r2SCAN predicts that C5 Ti4 W1 [R-3m] has an electron occupation of the 3d subshell per titanium atom of 2.7, a centre of gravity of the occupied Ti 3d states with respect to the Fermi energy of -3.60 eV, an electron occupation of the 5d subshell per tungsten atom of 4.6, an electron occupation of the 2p subshell per carbon atom of 3.4 and a centre of gravity of the occupied C 2p states with respect to the Fermi energy of -3.83 eV.
HSE06 gives the (101) surface of La2 O5 Sn1 [Pnma] (outermost layer SnO$_2$, subsurface LaO$_2$, from the bulk band edges) a conduction band minimum below the vacuum level of 2.09 eV.
HSE06 gives Al on Ti's site in TiSi2O6 [C2/c] an ε(+1/0) − E$_v$ of 0.78 eV, an E$_c$ − ε(+1/0) of 4.43 eV, an ε(0/−1) − E$_v$ of 1.27 eV and an E$_c$ − ε(0/−1) of 3.94 eV.
r2SCAN predicts that Cr4 V3 W1 [P4/mmm] has a bulk modulus of 170 GPa.
r2SCAN+U predicts that Cu2 O10 P2 Pu1 [C2/m] has an E$_{hull}$ of 0.0 meV per atom, a crystal density of 5.03 g/cm^3 and a formation energy per atom including spin-orbit coupling of -2.213 eV atom⁻¹.
r2SCAN+rVV10 gives C$_6$H$_9$ClN$_4$O$_5$ [P-1] a m$_e$* at 17° from [1−10] of 2.2 m_e, a m$_e$* at 17° from [111] of 9.4 m_e and an effective mass of electrons at an angle of 16° to the normal of the ab plane of 18 m_e.
r2SCAN+rVV10 gives As3 Ca1 La2 [P-3m1] a N_3d(E$_F$) of Ca in states/(eV·Ca atom) of 0.34, a N_5d(E$_F$) of La in states/(eV·La atom) of 0.22, a N_4f(E$_F$) of La in states/(eV·La atom) of 0.18, a N_4s(E$_F$) of As in states/(eV·As atom) of 0.004 and a N_4p(E$_F$) of As in states/(eV·As atom) of 1.36.
r2SCAN+rVV10 shifted to the HSE06 gap gives inverse perovskite potassium auride oxide a refractive index in the long-wavelength limit of 2.05, a high-frequency dielectric constant ε$_∞$ of 4.19, a real refractive index (589 nm) of 2.16, an absorption threshold for vertical transitions at α = 1 μm⁻¹ of 1.52 eV, a calculated absorption edge offset above E$_g$ of 0.07 eV and an absorption threshold for vertical transitions at α = 10 μm⁻¹ of 2.37 eV.
MACE-MPA-0 (machine-learned potential) gives Mo1 Ni1 Si3 Zr1 [Amm2] a lowest zone-center optical phonon frequency (negative if imaginary) of 116.8 1/cm.
r2SCAN predicts that Au8 Ga1 Y2 [Immm] has an electron occupation of the 4p subshell per gallium atom of 2.5 and a centre of gravity of the occupied Ga 4p states with respect to the Fermi energy of -4.15 eV.
r2SCAN predicts that Ba2 F8 K1 Tl1 [P2/m] has an electron effective mass for density of states calculations of 1.2 m_e, a N$_c$ at 300 K of 3.4e+19 cm⁻³, a CB1–CB2 separation of 3.72 eV, a hole mass of 4.8 m_e, a m*$_{DOS}$,h of 9.8 m_e and an effective valence band density of states (300 K) of 7.7e+20 cm⁻³.
r2SCAN+rVV10 predicts that amorphous Si84P11B5 oxide (remark: a learned potential made the glass) has a mass per unit volume of 2.205 g/cm^3, an E-modulus of 57.755 GPa, a mean coordination of the cations of 3.960, an average bond length d$_{avg}$ of 1.603 Å and a formation energy E$_f$ of -2.849 eV atom⁻¹.
r2SCAN predicts that Be9 Cu2 Sn1 Te12 [P-42m] has a volume per atom of 24.1 Å³/atom.
r2SCAN with HSE06 band edges gives a Ho substitutional on Ba (HoBa) in Ba1 F10 Ti2 [C2/c] (remark: further charges may be stable) a zero-phonon line (ZPL) for hole capture at q = 0 of 4.47 eV, a d$_{FC}$ (hole capture, initial charge state 0) of 1.33 eV, a mean energy of the phonons coupled to hole capture by a centre of charge 0 of 65 meV, a lower-bound Huang-Rhys factor for capture of a hole by the defect with charge 0 of 20.3, a classical barrier for nonradiative hole capture in charge state 0 of 1.86 eV and a peak emission energy E$_{em}$ for hole capture at charge 0 (if radiative) of 3.14 eV.
r2SCAN predicts that Pd6 Se1 [P4/mmm] has a total magnetic moment per atom of 0.00 μ_B/atom.
r2SCAN+rVV10 gives Au(001) on TiN(110) (rock salt structure) a work of interfacial separation per unit area of 2.36 J/m², an interfacial work of adhesion (bounded above by 2γ of the metal) of 2.36 J/m², a contact angle of 46 deg and a vertical distance across the interface of 2.33 Å.